Calculated properties

r2SCAN+rVV10 predicts that Tl2BaSn2S4 [C2/m] has a hole effective mass at 24 degrees from the direction perpendicular to the bc plane of 0.13 m0, an effective mass of holes in the b direction of 0.26 m0 and a hole eff. mass (21° from [10−1]) of 0.75 m0.

r2SCAN+U+rVV10 gives Sn2MoF8 [P-1] a hole eff. mass (14° from [10−1]) of 2.2 m0, a hole eff. mass (21° from [01−1]) of 4.3 m0 and a hole eff. mass (14° from [111]) of 15 m0.

r2SCAN+rVV10 predicts that MoO2(HPO4)·H2O [P21/m] has an effective mass of holes in the b direction of 1.7 m0 and a hole effective mass m_h* normal to the (001) plane of 26 m0.

r2SCAN+rVV10 predicts that YInGeS4 [P21] has an effective hole mass along a direction tilted 14° from the c axis of 0.35 m0, a hole effective mass at 14 degrees from the direction perpendicular to the bc plane of 1.0 m0 and an effective mass of holes in the b direction of 3.3 m0.